DFT results

Sn$_{0.42}$Si$_{0.24}$Zr$_{0.2}$In$_{0.14}$O$_{x}$ glass; r2SCAN+rVV10 (remark: a learned potential made the glass); ε$_{∞}$: 3.87; static dielectric constant ε$_{0}$: 13.7
ScMgB (P$\bar{3}$m1, no. 164); r²SCAN; absorption cross section per particle volume (C$_{abs}$/V) for a small sphere immersed in water, 400 to 700 nm: 28 μm²/μm³; absorption cross section per particle volume (C$_{abs}$/V) for a small sphere immersed in water, 700 to 1350 nm: 3.4 μm²/μm³
PrPdP (P6$_{3}$/mmc, no. 194); r2SCAN with spin–orbit coupling (remark: The undoped crystal's own electrons and holes change the coefficient by 10 μV/K or more up to 10²¹ per cm³ at 300 K, up to 10²¹ at 600 K and up to 10²¹ at 900 K, and the second set's often at heavier doping and lower temperature too. Those values, of which some even have their sign reversed, hang on the overlap, and on giving electrons and holes the same relaxation time. r2SCAN can close a real gap. In the DFT code and without spin-orbit coupling, HSE06 gives these bands no gap); thermopower of the undoped material at 300 K assuming DOS-proportional scattering: 25 μV K⁻¹; thermopower of the undoped material at 600 K assuming DOS-proportional scattering: 41 μV K⁻¹; thermopower of the undoped material at 900 K assuming DOS-proportional scattering: 50 μV K⁻¹
GaAlAsSb (Pmc2$_{1}$, no. 26), biaxially strained by +1% in the (100) plane, cell otherwise fixed; r²SCAN; E(ε) − E(0): 2.492 meV per atom; average in-plane stress (σ$_{xx}$ + σ$_{yy}$)/2 (tensile > 0): 1.510 GPa
La$_{2}$Pd$_{3}$PtGe$_{4}$ (P$\bar{4}$m2, no. 115); r²SCAN; unscreened free-carrier plasma energy ħω_p: 4.47 eV; smallest principal value of unscreened ħω_p: 2.84 eV; lowest plasmon energy: 12.91 eV; localised surface plasmon Q factor (−ε$_{1}$/ε$_{2}$) for 633 nm light: 0.22; solar absorptivity of the opaque material: 41 %; VLT (10 nm film): 36 %
Y$_{2}$HfZn$_{6}$ (P6/mmm, no. 191); r²SCAN; total spin magnetic moment with spin-orbit coupling: 0.24 μB per formula unit
Pm-3m CuAu3(100) on P21/m HfSe3(001); r2SCAN+rVV10 (remark: this method failed a lab check: work of separation); ideal work of separation: 1.13 J/m^2
BaSn$_{2}$S$_{3}$ (P2$_{1}$/m, no. 11); HSE06 with spin–orbit coupling; intrinsic S at 900 K: -74 μV K⁻¹